First-principles data

compound & symmetry & method & distance to the next valence band [eV] \\
\hline
K1 La1 S4 & #125 & r2SCAN+rVV10 & 0.37 \\
Br6 Ga2 Ra1 & #146 & r2SCAN+rVV10 & 0.96 \\